Computed values

compound; space group; method; result
C2H8ClNOGe; P-1, no. 2; rVV10; unit cell volume (Z = 2) 304.0 Å³
GeSnC; Ima2, no. 46; LDA; "unit cell volume 205.7 Å³; number of formula units Z 4"
Rh2Pd3; R-3m, no. 166; PBEsol; "conventional cell volume (hexagonal axes) 211.6 Å³; number of atoms in the cell 15; volume per atom 14.11 Å³"
KTlOSe; Pmm2, no. 25; SevenNet-0 (machine-learned potential); "volume of the conventional unit cell 113.3 Å³; number of formula units Z 1"
PbSiO4; I-4m2; PET-MAD-S 1.6+D3(BJ) (machine-learned potential); "conventional cell volume (12 atoms) 144.4 Å³; volume per atom 12.04 Å³"
HfZr3O; R-3, no. 148; r2SCAN; "volume of the conventional unit cell (hexagonal axes) 1700 Å³; number of atoms in the cell 90"
Ti2V3N2H4; I4/mmm, no. 139; PBE; conventional cell volume (Z = 2) 181.9 Å³
BaNi4Si4; I4/m, no. 87; r2SCAN; "cell volume V 273.4 Å³; number of formula units Z 2; volume per atom 15.19 Å³"
FeCu2Au; R-3m, no. 166; EAM (force field); "conventional cell volume (hexagonal axes, 12 atoms) 161.7 Å³; volume per atom 13.48 Å³"
ScTaCo2BiSb; I-4, no. 82; r2SCAN; "volume of the conventional unit cell 439.2 Å³; number of formula units Z 4; volume per atom 18.30 Å³"
Rh2Co3; Fmmm; PBEsol; "unit cell volume 242.5 Å³; number of atoms in the cell 20"
BeZnSe2; P3m1; PET-OMat-S (machine-learned potential); "unit-cell volume (4 atoms) 81.78 Å³; volume per atom 20.45 Å³"
MgCdO2; R-3m, no. 166; mBEEF; "unit cell volume (hexagonal axes) 135.5 Å³; number of formula units Z 3; volume per atom 11.29 Å³"
germanium ditelluride; P2_1/c, no. 14; r2SCAN+rVV10; "unit-cell volume 1723 Å³; number of formula units Z 16"
Li2CeUS4; P2/m, no. 10; r2SCAN; volume of the unit cell (8 atoms) 176.6 Å³
Li3Cd; Fm-3m, no. 225; SCAN; "cell volume 288.6 Å³; number of formula units Z 4"
Ca5Pt2Ge; I4/mcm, no. 140; r2SCAN; unit-cell volume (32 atoms) 836.5 Å³
RhAl3; Pm-3n, no. 223; PET-OMat-S (machine-learned potential); "cell volume (8 atoms) 118.2 Å³; volume per atom 14.78 Å³"
ReFeB2; Amm2, no. 38; PBEsol; "volume of the conventional unit cell (8 atoms) 71.31 Å³; volume per atom 8.914 Å³"
CsKNb2O6; P4/mmm, no. 123; r2SCAN; "unit cell volume 133.8 Å³; number of formula units Z 1; volume per atom 13.38 Å³"
Sr2Al2O5; Immm, no. 71; PBEsol; "unit cell volume (18 atoms) 353.8 Å³; volume per atom 19.65 Å³"
WSi5C6; P3m1, no. 156; vdW-DF3-opt1; unit cell volume (Z = 1) 130.3 Å³
Y6ScGaN8; C2/m; PET-OMat-S+D3(BJ) (machine-learned potential); "volume of the unit cell 429.5 Å³; number of formula units Z 2"
HfZrCu2Sn4; P4mm, no. 99; r2SCAN; "cell volume 159.1 Å³; number of atoms in the cell 8; volume per atom 19.89 Å³"